DFT results

Task: estimate the r2SCAN+rVV10 result for NiNSe (#14).
Answer: net magnetic moment per f.u. 0.00 μ_B

Q: What does mBEEF give for TaFeNiAl (#216)?
A: The total magnetization is 2.00 μB per formula unit.